Simulation summary

DFT (r2SCAN) run on Os₃LuB₂ (P6/mmm) finished: volume-specific absorption cross-section σ_abs/V of a small sphere in H₂O (400–700 nm) = 17 μm²/μm³, volume-specific absorption cross-section σ_abs/V of a small sphere in H₂O (700–1350 nm) = 5.6 μm²/μm³
r²SCAN+rVV10 run on Nb(100) (Im-3m)/SrS(100) (Fm-3m) finished: shortest distance across the interface = 2.64 Å, interfacial dipole energy = 1.60 eV
Eliashberg theory (on r²SCAN's linear response, with PBEsol's spin-orbit correction) run on In₅Pt₂Ba (Immm) finished: Sommerfeld coefficient γ (r2SCAN, SOC-corrected where applicable) = 6.64 mJ/(mol K²), anisotropic Eliashberg Tc with the r2SCAN functional (incl. SOC correction, if any) = 0.0 K, λ_ep = 0.301, T_c (iso. Eliashberg, r2SCAN, incl. any SOC correction) = 0.0 K, product λ⟨ω²⟩ of EPC constant and mean square phonon frequency in r2SCAN, with any SOC correction = 36 meV², ω_log = 8.9 meV
DFT (r2SCAN) run on ZnCN₂ (R-3m) finished: bulk elastic modulus = 124 GPa
r²SCAN+rVV10 run on ZrRu(110) (Pm-3m)/LaLuO₃(100) (Pnma) (remark: this method failed a lab check: work of separation) finished: work of separation per unit area = 2.22 J/m2
r²SCAN+rVV10 run on Ac₃CeNa₄S₈ (R-3m) finished: net magnetic moment μ = 0.06 μB/atom
vdW-DF2 run on SnZnAu₂SeTe₃ (Cm) finished: enthalpy of formation = -0.20 eV per atom
r²SCAN+rVV10 run on C₄H₁₂CuN₁₀O₈ (P2₁/c) finished: effective density of states at the valence band edge at 300 K = 6.8e+20 cm^-3, E(VB) − E(VB−1) in the spin channel of the valence-band maximum = 0.00 eV, energy separation between the spin-up and spin-down valence-band maxima = 0.74 eV
GW (G0W0 from r²SCAN) run on triclinic CaGe₂O₅, start: r²SCAN finished: calculated band gap = 5.47 eV
DFT (r2SCAN) run on Al₂ZnY₈ (C2/m) finished: elastic constant C11 = 59.3 GPa, elastic constant C12 = 38.3 GPa, elastic constant C13 = 31.1 GPa, elastic constant C22 = 92.4 GPa, elastic constant C23 = 36.3 GPa, elastic constant C33 = 76.2 GPa
DFT (r2SCAN) run on GaMg₂Ge (Amm2) finished: volume-specific absorption cross-section σ_abs/V of a small sphere in H₂O (400–700 nm) = 5.7 μm²/μm³, volume-specific absorption cross-section σ_abs/V of a small sphere in H₂O (700–1350 nm) = 6.3 μm²/μm³
DFT (r2SCAN) run on Cu₄Pr₃Si₄ (Immm) finished: 58.4 nm reflectivity calculated with time-dependent DFT = 2.8 %, 30.4 nm reflectivity calculated with time-dependent DFT = 0.93 %, absorption length at 58.4 nm (TDDFT) = 16.1 nm, absorption length at 30.4 nm (TDDFT) = 28.2 nm, ratio of the absorption depth at 30.4 nm to that at 58.4 nm = 1.75
r²SCAN+rVV10 run on In2UCl4F2 (C2/m) finished: magnitude of m_s(U) with SOC = 1.49 μB, net spin magnetisation including spin-orbit coupling = 1.90 μB per formula unit
hybrid DFT (HSE06) run on amorphous Si2N2O, interstitial K (remark: this method failed its lab check in oxides; a learned potential made the glass; the carrier often lies away from the defect) finished: standard deviation of the thermodynamic transition level ε(+1/0) with respect to the VBM, over sites = 0.40 eV
DFT (r2SCAN) run on amorphous As₁₄Ge₃₂Se₅₄ (remark: a learned potential made the glass) finished: total dielectric constant (electronic + ionic) = 12.121
r²SCAN+U ΔSCF, scaled to measurement run on kilchoanite (Ca₃Si₂O₇) finished: estimated energy of the first Ce³⁺ 4f–5d absorption band = 3.40 eV
r²SCAN+rVV10 run on Ga₃PSe₃ (R3m) finished: net magnetic moment μ = 0.00 μB/atom
r²SCAN+rVV10 run on TlMgSb (Pnma) finished: atomic volume = 28.2 Å^3/atom
DFT (r2SCAN) run on Tm3Ni13B2 (P6/mmm) finished: highest spin magnetic moment μ_spin in any atom-centred sphere with 4f moments left out = 0.50 μB
HSE12s run on layered LiMoO2 (R-3m), at 2 GPa finished: calculated band gap = 0.00 eV
r²SCAN+rVV10 with HSE06 band edges run on NiB(010) (Cmcm)/HfO₂(001) (P4₂/nmc) Schottky contact (remark: this method failed a lab check: a barrier's change between two metals on one substrate) finished: n-SBH = 2.06 eV, p-SBH = 4.24 eV
PET-OMat-S (machine-learned potential) run on Rh2O3(II)-type In₂O₃ finished: lowest optical phonon frequency at Γ (imaginary shown as negative) = 94.25 cm^-1
r²SCAN+SOC run on ordered HgSe₀.₂S₀.₈ (P3m1), electrons as charge carriers (remark: The undoped crystal's own electrons and holes change the coefficient by 10 μV/K or more up to 10¹⁹ per cm³ at 300 K, up to 10¹⁹ at 600 K and up to 10¹⁹ at 900 K, and the second set's often at heavier doping and lower temperature too. Those values hang on the gap, and on giving electrons and holes the same relaxation time. r2SCAN can close a real gap) finished: absolute Seebeck coefficient S(T = 300 K) at doping level N = 1e+18 cm⁻³ = -107 μV/K, absolute Seebeck coefficient S(T = 300 K) at doping level N = 1e+19 cm⁻³ = -91 μV/K, absolute Seebeck coefficient S(T = 300 K) at doping level N = 1e+20 cm⁻³ = -21 μV/K
r²SCAN+rVV10 run on Gd10C4Cl17 (P-1) finished: mean Gd Bader volume = 17.0 Å³, mean C Bader volume = 14.2 Å³, mean Cl Bader volume = 31.9 Å³